Simulation summary

## Be3 N2 (P6$_3$/mmc)
MACE-MPA-0 (machine-learned potential) results
cell volume (10 atoms): 66.55 Å³

## O1 Sc1 (P6$_3$/mmc)
hybrid DFT (HSE06) results
cell volume: 43.88 Å³
number of atoms in the cell: 4
volume per atom: 10.97 Å³

## Fe2 Pt1 (I4$_1$/amd)
DFT (r2SCAN) results
cell volume: 321.1 Å³
number of atoms in the cell: 24
volume per atom: 13.38 Å³

## Hf2SiNi4Ge4 (Immm)
HISS results
cell volume (Z = 2): 320.1 Å³
volume per atom: 14.55 Å³

## As3 Cd3 Ga3 S2 Se1 (Cm)
hybrid DFT (HSE06) results
cell volume: 590.2 Å³
number of atoms in the cell: 24

## Hf1 Mo1 O4 (C2/m)
DFT (r2SCAN) results
cell volume (Z = 4): 274.3 Å³

## Au1 Ge1 Pd2 (Fm$\bar{3}$m)
DFT (PBEsol) results
cell volume (Z = 4): 247.8 Å³

## Fe1 Mn1 Ru2 (P4/mmm)
DFT (r2SCAN) results
cell volume (Z = 1): 52.88 Å³

## Hf1 K2 Mg1 Te4 (P2/m)
r²SCAN+rVV10 results
cell volume: 255.5 Å³
number of formula units Z: 1

## 14H-SiC (P3m1)
r²SCAN+D3(BJ) results
cell volume (Z = 14): 286.5 Å³

## Ge8 Li3 N12 Na1 (Cm)
PET-OMat-S (machine-learned potential) results
cell volume: 563.4 Å³
number of formula units Z: 2

## N2 Sc1 Y1 (P4/mmm)
DFT (LDA) results
cell volume: 50.06 Å³
number of atoms in the cell: 4

## As2 Ta1 (P6$_4$22)
DFT (LDA) results
cell volume (9 atoms): 144.8 Å³

## Ag5 Au3 V2 (Amm2)
DFT (r2SCAN) results
cell volume (20 atoms): 341.0 Å³

## In2AlP3 (Cm)
PET-OMat-S+D3(BJ) (machine-learned potential) results
cell volume (Z = 4): 566.5 Å³

## Fe2 Mn1 Ni9 (P4/mmm)
DFT (r2SCAN) results
cell volume: 131.5 Å³
number of atoms in the cell: 12

## BaSeS (Cc)
vdW-DF-cx results
cell volume (12 atoms): 364.2 Å³

## Mg1 O8 P2 Ti1 (C2/m)
DFT (PBEsol) results
cell volume (24 atoms): 265.5 Å³

## CuPtAgAl (F-43m)
DFT (LDA) results
cell volume: 224.7 Å³
number of atoms in the cell: 16

## Mo1 W3 (P4$_2$/mmc)
EAM (force field) results
cell volume (8 atoms): 132.7 Å³

## La2 Sb1 (I4/mmm)
DFT (r2SCAN) results
cell volume: 396.4 Å³
number of atoms in the cell: 12

## GeBi2Po2Te2 (R-3m)
r²SCAN+D4 results
cell volume (hexagonal axes): 712.5 Å³
number of formula units Z: 3

## Hf3 In2 N2 (C2/m)
DFT (r2SCAN) results
cell volume (Z = 2): 229.0 Å³

## Hf1 N1 Zr3 (Pm$\bar{3}$m)
DFT (r2SCAN) results
cell volume: 94.10 Å³
number of atoms in the cell: 5

## S3 Se1 Sn2 (R$\bar{3}$m)
MACE-MPA-0 (machine-learned potential) results
cell volume (hexagonal axes, 36 atoms): 892.4 Å³

## Cs1 Rb3 S2 (P$\bar{4}$m2)
Hartree-Fock results
cell volume: 274.3 Å³
number of formula units Z: 1

## Sr2Se5S (P1)
DFT (r2SCAN) results
cell volume: 228.9 Å³
number of atoms in the cell: 8

## Ba1 Cu1 F4 (Cmc2$_1$)
DFT (r2SCAN) results
cell volume (Z = 4): 344.6 Å³

## SbVSe4 (P-6m2)
PBE+D3(BJ) results
cell volume (6 atoms): 133.6 Å³
volume per atom: 22.27 Å³

## Ba1 N1 Nb1 O2 (Pmc2$_1$)
r²SCANh results
cell volume: 143.6 Å³
number of formula units Z: 2

## LuZrRh2 (Fm-3m)
DFT (r2SCAN) results
cell volume: 289.4 Å³
number of formula units Z: 4

## Rb2K2I (P4/mmm)
r²SCAN+rVV10 results
cell volume (Z = 3): 1016 Å³